crystal, symmetry, system, functional, remark, work function [eV]
tetragonal TlCu6S4 (105) surface, I4/mmm, "Cu-terminated, with Cu, Cu and S beneath", r2SCAN meta-GGA, -, 4.92
trinickel phosphide (Ni3P), -, "thin film exposing the (001) face, about 10 Å thick, with Pt for the outermost Ni", HSE06 hybrid DFT, -, 4.58
YSc2Cu, Cmcm, "(110) surface, 12.7 Å film", mBEEF, -, 3.39
hexagonal Sc4GaC2Bi (11-20) surface, P-6m2, 6.7 Å film, DFT (PBEsol), -, 2.93
hexagonal MnRhGe (10-12) surface, P63/mmc, -, r2SCAN meta-GGA, -, 4.43
tetragonal HfZr2Zn3 (110) surface, P4/mmm, 4.6 Å film, HSE06 hybrid DFT, doubtful: the cell's symmetry or starting geometry may have kept it from a lower structure, 4.14
Ta2AlC MAX phase (10-10) surface, -, 13.3 Å film, r2SCAN+SOC, -, 4.24
orthorhombic Zr2O (010) surface, Pnnm, 8.5 Å film, HSE06 hybrid DFT, -, 3.74